Simulation summary

Ba3CaPd3Si20 (Pm-3n) was studied in r²SCAN, where its calculated band gap equals 0.0 eV.

Within r2SCAN with HSE06 band edges, the P vacancy in Na3BP2 (P21/c) (site 4e at 0.45 0.06 0.73) (remark: further charges may be stable) is found to have a no. of unpaired e⁻ (charge +1) of 0.00, a no. of unpaired e⁻ (charge 0) of 1 and a no. of unpaired e⁻ (charge -1) of 2.